{"compound": "(CH8N5)(C4N5)", "space_group": "P21", "method": "an optimally tuned hybrid (PBE-based)", "offset of the lowest direct gap above the band gap, calculated with the optimally tuned hybrid [eV]": 0.07, "tuned SR EXX fraction [%]": 37.5, "Wannier function spread (tuning orbital) [Å²]": 2.94}